Computed values

formula  space group  functional  result
ordered TaSi0.5Ge0.5  Immm  PET-OMAD-S (machine-learned potential)  volume of the unit cell 127.4 Å³; number of atoms in the cell 8
CaCsH4Rb  I4mm  r2SCAN  unit cell volume (14 atoms) 313.0 Å³
wurtzite InSb  -  PBE  volume of the conventional unit cell 146.0 Å³; number of formula units Z 2
CrNi8V3  Fmmm  PBEsol  conventional cell volume (48 atoms) 521.3 Å³
N3Ta2Ti  I4/mmm  PET-OMAD-S (machine-learned potential)  cell volume V 122.1 Å³; number of formula units Z 2
ScNb2Zn  P4/mmm  HSE06  conventional cell volume (Z = 1) 72.26 Å³; volume per atom 18.07 Å³
FeO8Pt3  P63mc  r2SCAN  unit cell volume (Z = 2) 280.8 Å³
rock salt InP  -  PBEsol  conventional cell volume (8 atoms) 162.5 Å³
AgGaTe2  I-42d  MACE-MPA-0 (machine-learned potential)  volume of the conventional unit cell (16 atoms) 508.4 Å³
AlBr6Mg  Fm-3m  AM05  cell volume V (32 atoms) 1073 Å³; volume per atom 33.54 Å³
AlNbO4  Pnc2  r2SCAN  conventional cell volume (Z = 2) 121.1 Å³
Hf3Ru4Zn  R-3m  PBEsol  cell volume V (hexagonal axes) 376.1 Å³; number of atoms in the cell 24
HfO3Zn  R3c  r²SCANh  cell volume V (hexagonal axes) 344.4 Å³; number of atoms in the cell 30
Ti3CuN  P63/mmc  PET-OMat-S (machine-learned potential)  cell volume V (10 atoms) 135.1 Å³; volume per atom 13.51 Å³
Tl2MoO4  C2/m  r²SCAN+rVV10  unit cell volume (28 atoms) 527.0 Å³; volume per atom 18.82 Å³
Bi2KNaO12Ti4  Amm2  r2SCAN  cell volume 513.2 Å³; number of atoms in the cell 40; volume per atom 12.83 Å³